Computed values

SCAN+rVV10 run on AgCo₂Mg₆ (space group P3̄m1) finished: unit cell volume (Z = 1) = 157.9 Å³